Simulation summary

formula	symmetry	case	functional	remark	result
Fe2NiNO	I4mm	(110) surface, 7.9 Å film	DFT (LDA)	-	DOS near E_F (about ±0.2 eV) 1.038 states/eV per atom; spin polarisation of the electronic states near the Fermi level -35.60 %; max. atomic spin moment m_s 3.453 μB
Ag3Ir	P-6m2	-	DFT (r2SCAN)	-	DOS near E_F (about ±0.2 eV) 0.640 states/eV per atom; Fermi velocity averaged over the Fermi surface 5.137 10⁵ m/s; intraband plasma frequency ω_p (isotropic average) 7.115 eV; Drude plasma frequency for light polarized in the basal plane 7.793 eV; Drude plasma energy ħω_p along the c axis 5.516 eV; product of resistivity and electron mean free path, averaged over directions 8.763 10⁻¹⁶ Ω m²
TaVCN	P-6m2	-	DFT (r2SCAN)	-	DOS near E_F (about ±0.2 eV) 0.521 states/eV per atom; Fermi velocity averaged over the Fermi surface 4.619 10⁵ m/s
Ti2NbCN2	I4/mmm	on the lattice of Ti2HfCN2	DFT (r2SCAN)	-	DOS near E_F (about ±0.2 eV) 0.366 states/eV per atom; intraband plasma frequency ω_p (isotropic average) 6.261 eV; Drude plasma frequency for light polarized in the basal plane 7.047 eV; Drude plasma energy ħω_p along the c axis 4.276 eV; product of resistivity and electron mean free path, averaged over directions 8.480 10⁻¹⁶ Ω m²; ρ_0λ within the basal plane 6.805 10⁻¹⁶ Ω m²
LuSi2	P6/mmm	(11-20) surface, 8.2 Å film	DFT-PBE	-	DOS near E_F (about ±0.2 eV) 0.324 states/eV per atom
tungsten silicide (WSi)	Pm-3m	-	WC	-	DOS near E_F (about ±0.2 eV) 1.086 states/eV per atom; Fermi velocity averaged over the Fermi surface 4.667 10⁵ m/s
intermetallic TaMo3	P4/mmm	-	DFT-PBEsol	doubtful	DOS near E_F (about ±0.2 eV) 0.513 states/eV per atom
rock-salt titanium monocarbide	-	(001)-plane biaxial strain: +0.8%	DFT-PBE	-	DOS near E_F (about ±0.2 eV) 0.148 states/eV per atom
TiTaCN	P4/mmm	-	DFT (LDA)	-	DOS near E_F (about ±0.2 eV) 0.350 states/eV per atom; Fermi velocity averaged over the Fermi surface 7.796 10⁵ m/s; Hill shear modulus 226.2 GPa; modulus of elasticity (Hill average) 555.0 GPa; second-order elastic constant C11 624.0 GPa; second-order elastic constant C12 251.4 GPa
CsCl-type RuSc	-	-	DFT (r2SCAN)	-	DOS near E_F (about ±0.2 eV) 0.804 states/eV per atom; Fermi velocity averaged over the Fermi surface 5.849 10⁵ m/s
intermetallic Ta2PtAl5	P4/mmm	-	DFT (r2SCAN)	-	DOS near E_F (about ±0.2 eV) 0.761 states/eV per atom
Ti3PtAl4	Pm	on the lattice of Ti3PtSi4	DFT-PBEsol	-	DOS near E_F (about ±0.2 eV) 0.548 states/eV per atom